First-principles data

scandium arsenate (P21/c) by r2SCAN+rVV10 → volume 10.3 Å³ per atom
SiGeO4 (P21) by SevenNet-0 (machine-learned potential) → volume 15.5 Å³ per atom